[DFT-PBEsol] orthorhombic perovskite lanthanum gallate (remark: doubtful: the cell and its end members may not have kept one structure): energy relative to the composition-weighted average of La2O3 and Ga2O3 in their Pbcn forms = -132.0 meV per atom